Calculations on a nanosheet of trigonal hafnium tungstate (No. 164) (1 layer) with rev-vdW-DF2 yield an E_vac − E_VBM of 9.1 eV.

With r2SCAN+rVV10, we obtain for a (100)-oriented surface of monoclinic silicon diselenide (No. 14) (terminated by 2 Se over Si, from the bulk band edges) an E_vac − E_VBM of 6.1 eV.

With r²SCAN, we obtain for the (012) surface of BaSr2TiO5 (Immm) (ending in Sr over BaTiO5, from the bulk band edges) an E_vac − E_VBM of 4.4 eV.

Calculations on a (001)-oriented surface of scheelite-type CaZnF4 with r²SCAN yield an E_vac − E_VBM of 8.6 eV.

Calculations on a (11-1)-oriented surface of monoclinic Sr(IO3)2·H2O (No. 14) with r²SCAN yield an E_vac − E_VBM of 7.0 eV.

Calculations on a (001)-oriented surface of triclinic SnVO(PO4) (No. 2) (terminated by half a plane of SnO over O, from the bulk band edges) with r2SCAN+U yield an E_vac − E_VBM of 5.1 eV.

With r²SCAN, we obtain for a (001)-oriented surface of orthorhombic Y3SbO7 (No. 63) (terminated by 2 O over YSb, from the bulk band edges) an E_vac − E_VBM of 5.9 eV.

With r2SCAN+rVV10, we obtain for the (101) surface of K4Ru2OCl10 (I4/mmm) (ending in half a plane of K over 2 Cl, from the bulk band edges) an E_vac − E_VBM of 5.6 eV.